{"formula": "SiGe3O8", "sg": "P2", "xc": "PBEsol", "volume of the conventional unit cell [Å³]": 106.1, "number of formula units Z": 1, "volume per atom [Å³]": 8.842}